DFT results

Compound & Space group & Case & Theory & Remark & Result \\
\hline
ordered Sr$_{0.2}$Ca$_{0.8}$Te & I4/mmm, No. 139 & n-type carriers & HSE06 + SOC & - & (PF/τ)_max (300 K) 9.8 ×10¹⁰ W/(m K² s); (PF/τ)_max (600 K) 24 ×10¹⁰ W/(m K² s); (PF/τ)_max (900 K) 44 ×10¹⁰ W/(m K² s) \\
PdMg$_5$ & Pmma, No. 51 & - & DFT-r2SCAN & - & number of electrons in occupied 4d states per Pd atom 9.7; centroid of the occupied Pd 4d PDOS (E$_F$ = 0) -3.29 eV \\
CrB-type YSi & Cmcm & (001) surface, 11.4 Å film & DFT-r2SCAN & - & WF 3.14 eV \\
NiCuK$_2$F$_6$ & I4/mmm, No. 139 & substitutional Zn on the Cu site (Zn$_{\mathrm{Cu}}$), substitution level 1/4 & DFT-r2SCAN & - & cell spin magnetic moment 10.97 μ_B; maximum local spin moment 1.770 μ_B \\
InCu$_4$Pd$_5$ & P4/mmm, No. 123 & - & DFT-r2SCAN & - & formation energy -0.23 eV per atom \\
ScBiSe$_3$ & P2$_1$/m, No. 11 & - & r2SCAN+rVV10 & - & modulus of rigidity 20 GPa; E-modulus 50 GPa \\
non-crystalline IGTO (Ga:Sn:In = 45:28:27) & - & - & DFT-r2SCAN & a learned potential made the glass & DC dielectric constant 13.971 \\
PdNa$_2$Cl$_6$ & R-3, No. 148 & - & r2SCAN+rVV10 & - & electron DOS effective mass 4.2 mₑ; effective conduction band density of states (300 K) 2.2e+20 cm^-3; energy separation to the next conduction band 0.26 eV; effective mass of holes 6.2 mₑ; hole density-of-states effective mass 7.1 mₑ; effective density of states at the valence band edge at room temperature 4.7e+20 cm^-3 \\
non-crystalline Si$_2$N$_2$O & - & substitutional Cu on the Si site (Cu$_{\mathrm{Si}}$), avg. over sites & DFT-r2SCAN & the same calculation in HSE06 failed its lab check in oxides; a learned potential made the glass & acceptor ionization energy (0/-1) 0.43 eV; (-1/-2) CTL above the VBM 1.76 eV \\
Au$_3$Na$_2$CsSb$_2$ & R-3m, No. 166 & - & OFR2 & doubtful: it includes the strain energy of another functional's geometry & formation energy -0.41 eV per atom \\
Ga$_4$BaO$_7$ & Pmn2$_1$, No. 31 & positive charge carriers (holes) & HSE06 + SOC & - & (PF/τ)_max (300 K) 7.3 ×10¹⁰ W/(m K² s); (PF/τ)_max (600 K) 9.8 ×10¹⁰ W/(m K² s); (PF/τ)_max (900 K) 10 ×10¹⁰ W/(m K² s) \\
Sn$_2$Ca$_2$Se$_5$ & Cmc2$_1$, No. 36 & - & DFT-HSE06 & - & calculated minimum vertical gap between the valence and conduction bands 0.91 eV; calculated E$_{gap}$ with SO coupling 0.43 eV; calculated lowest direct energy gap with spin–orbit effects 0.89 eV \\
TcBr$_3$ & Pmmn, No. 59 & - & r2SCAN+rVV10 and PBEsol+U & - & ε$_∞$ 5.37; ionic dielectric constant ε$_{ion}$ 0.69; refractive index 2.32; birefringence magnitude 0.584; reflectance R (hν < E$_g$) 0.158; α$_e$ 15.4 Å³ per formula unit \\
ε-FeSi & P213 & - & DFT-r2SCAN & - & maximum spin moment within an atomic sphere 1.50 μ_B; stabilization energy of the best altermagnetic state over the best competing magnetic state -5.7 meV per magnetic atom \\
Mg$_3$Eu$_2$H$_{10}$ & C2/m, No. 12 & - & r2SCAN and HSE06 & has imaginary modes & ε$_∞$ 4.62; refractive index 2.15; birefringence magnitude 0.034; reflectance R (hν < E$_g$) 0.133; α$_e$ 21.6 Å³ per formula unit; frequency of the highest polar LO mode 1494 1/cm \\
half-Heusler NiTiSb & - & - & DFT-r2SCAN & - & Ti root mean square displacement (1D RMSD) at 298 K 0.079 angstrom; Ni root mean square displacement (1D RMSD) at 298 K 0.085 angstrom; Sb root mean square displacement (1D RMSD) at 298 K 0.072 angstrom \\